Q: What does PBEsol+DMFT give for Au5AgTi2 (space group Cmmm)?
A: The electronic specific-heat coefficient γ is 21.904 mJ/(mol K²).

Q: What does PBEsol+DMFT give for RuCo3 (space group P-6m2)?
A: The electronic specific-heat coefficient γ is 47.80 mJ/(mol K²).

Q: What does r²SCAN give for Mg2Ti5C3 (space group R-3m)?
A: The hull distance is 32 meV/atom, the cohesive energy Ec is 5.61 eV/atom, the density of states at the Fermi energy is 0.48 per eV per atom, the unenhanced Sommerfeld coefficient γ is 11.3 mJ/(mol K²) and the calculated density is 3.73 g cm⁻³.

Task: estimate the r²SCAN result for Zr2TiPdN (space group P4/mmm).
Answer: hull distance 93 meV/atom, cohesive energy Ec 6.04 eV/atom, density of states at the Fermi energy 0.70 per eV per atom, unenhanced Sommerfeld coefficient γ 8.30 mJ/(mol K²) and calculated density 7.21 g cm⁻³

Q: What does r²SCAN give for Fe2MnY2 (space group Pmmn)?
A: The hull distance is 126 meV/atom, the cohesive energy Ec is 4.07 eV/atom, the density of states at the Fermi energy is 0.71 per eV per atom, the unenhanced Sommerfeld coefficient γ is 8.40 mJ/(mol K²) and the calculated density is 5.76 g cm⁻³.

Q: What does PET-OMat, harmonic, at constant volume, on a structure that the potential relaxed and DFT didn't give for Y2RuO6 (space group C2/c)?
A: The constant-volume heat capacity CV at 298 K (MLIP, harmonic approximation) is 177.3 J/(mol K).

Task: estimate the r²SCAN result for Ni2Dy5Sb (space group I4/mcm) (remark: 4f levels left out).
Answer: hull distance 11 meV/atom, density of states at the Fermi energy 0.76 per eV per atom, unenhanced Sommerfeld coefficient γ 14.32 mJ/(mol K²), calculated density 9.12 g cm⁻³ and SOC-corrected formation energy -0.592 eV/atom

Q: What does r²SCAN give for ZrMnTlS3 (space group Cmcm)?
A: The hull distance is 47 meV/atom, the cohesive energy Ec is 4.56 eV/atom, the density of states at the Fermi energy is 0.25 per eV per atom, the unenhanced Sommerfeld coefficient γ is 3.48 mJ/(mol K²), the calculated density is 5.51 g cm⁻³ and the SOC-corrected formation energy is -1.224 eV/atom.

Task: estimate the r²SCAN result for SrPdCuGe2 (space group I-4m2).
Answer: hull distance 13 meV/atom, cohesive energy Ec 4.06 eV/atom, density of states at the Fermi energy 0.46 per eV per atom, unenhanced Sommerfeld coefficient γ 5.35 mJ/(mol K²) and calculated density 6.97 g cm⁻³

Q: What does r2SCAN+rVV10 give for Y2BaSe4 (space group Pnma)?
A: The S_vib(50 K) is 35.0 J/(mol K), the S_vib(100 K) is 105.0 J/(mol K), the S_vib(200 K) is 207.9 J/(mol K), the S_vib(298 K) is 273.7 J/(mol K), the S_vib(600 K) is 394.1 J/(mol K) and the S_vib(1000 K) is 482.3 J/(mol K).

Q: What does r2SCAN+U+rVV10 give for CdCl2-type NiI2 (space group R-3m)?
A: The constant-volume heat capacity (Cv, 50 K) is 36.6 J/(mol K), the constant-volume heat capacity (Cv, 100 K) is 60.0 J/(mol K), the constant-volume heat capacity (Cv, 200 K) is 70.5 J/(mol K), the constant-volume heat capacity (Cv, 298 K) is 72.9 J/(mol K), the constant-volume heat capacity (Cv, 600 K) is 74.4 J/(mol K) and the constant-volume heat capacity (Cv, 1000 K) is 74.7 J/(mol K).
In experiments on it, the heat capacity is 77.4 J/(mol K) (298.15 K).

Task: estimate the r²SCAN result for melt-quenched amorphous Ni32Fe30Ta20P18 (at.%) (remark: a learned potential made the glass).
Answer: vibrational entropy at 300 K 3.67 k_B per atom and E_ZPE 37.2 meV/atom

Q: What does r²SCAN give for Ag6Ca8Sr (space group R-3)?
A: The hull distance is 83 meV/atom, the cohesive energy Ec is 2.56 eV/atom, the density of states at the Fermi energy is 0.88 per eV per atom, the unenhanced Sommerfeld coefficient γ is 30.9 mJ/(mol K²) and the calculated density is 3.84 g cm⁻³.

Task: estimate the r²SCAN result for ZnAgZr2 (space group P4mm).
Answer: hull distance 90 meV/atom, cohesive energy Ec 4.06 eV/atom, density of states at the Fermi energy 0.49 per eV per atom, unenhanced Sommerfeld coefficient γ 4.60 mJ/(mol K²) and calculated density 7.59 g cm⁻³

Q: What does PBEsol+DMFT give for a film, in (001) orientation, of TiScSi (about 7 Å thick (on the ordered crystal's own axes), with Y for the outermost Sc)?
A: The electronic specific-heat coefficient γ is 7.002 mJ/(mol K²).

Task: estimate the r²SCAN result for Hf5TaRh4 (space group P4/mmm).
Answer: hull distance 46 meV/atom, cohesive energy Ec 6.87 eV/atom, density of states at the Fermi energy 0.66 per eV per atom, unenhanced Sommerfeld coefficient γ 15.7 mJ/(mol K²), calculated density 13.92 g cm⁻³ and SOC-corrected formation energy -0.721 eV/atom